Computed values

Formula  Space group  Theory  Result
Mg$_{2}$BiS  R$\bar{3}$m  DFT (PBEsol)  unit-cell volume (hexagonal axes, 12 atoms) 263.3 Å³; volume per atom 21.94 Å³
ordered ScTe$_{0.5}$Se$_{1.5}$  P1  DFT (PBEsol)  volume of the unit cell 296.3 Å³; number of atoms in the cell 12; volume per atom 24.69 Å³